Calculated properties

La4ZnIn2 (R-3m, rhombohedral) by r2SCAN -> states at the Fermi level 0.73 per eV per atom